Calculated properties

Q: What does HSE06 + SOC give for conduction-band electrons in willemite-type zinc germanate?
A: The highest power factor over relaxation time (300 K) is 2.4 ×10¹⁰ W/(m K² s), the highest power factor over relaxation time (600 K) is 6.6 ×10¹⁰ W/(m K² s) and the highest power factor over relaxation time (900 K) is 12 ×10¹⁰ W/(m K² s).

Task: estimate the HSE06 + SOC result for conduction-band electrons in HgCd₂O₃ in Imm2.
Answer: highest power factor over relaxation time (with a coefficient of at least 100 microvolt per K, 600 K) 2.7 ×10¹⁰ W/(m K² s) and highest power factor over relaxation time (with a coefficient of at least 100 microvolt per K, 900 K) 5.7 ×10¹⁰ W/(m K² s)

Q: What does r2SCAN + SOC give for electrons in SrCu2GeS4 in P3221?
A: The highest power factor over relaxation time (300 K) is 7.9 ×10¹⁰ W/(m K² s), the highest power factor over relaxation time (600 K) is 18 ×10¹⁰ W/(m K² s) and the highest power factor over relaxation time (900 K) is 24 ×10¹⁰ W/(m K² s).

Task: estimate the HSE06 + SOC result for hole-type charge carriers in Ba₂SrO₃ in Immm.
Answer: highest power factor over relaxation time (300 K) 39 ×10¹⁰ W/(m K² s), highest power factor over relaxation time (600 K) 64 ×10¹⁰ W/(m K² s) and highest power factor over relaxation time (900 K) 85 ×10¹⁰ W/(m K² s)